Calculated properties

Compound	Space group	Case	Method	Lowest optical-branch frequency at the BZ center (negative for an imaginary mode) [cm⁻¹]
ordered Cs₀.₅Rb₀.₅CdP	P4mm	-0.8% equibiaxial strain in (001)	PBEsol0+SOC	64.05
Te₂O₃F₂	P1̄	-	PET-MAD-S 1.6+D3(BJ) (machine-learned potential)	76.99